Calculated properties

crystal & space group & functional & square-wire resistivity ρ (w = 8 nm, T = 300 K) [μΩ-cm] \\
\hline
Mg10N & R-3m & PBEsol & 16.7 \\
lanthanum tritelluride (LaTe$_3$) & No. 63 & PBEsol & 38.2 \\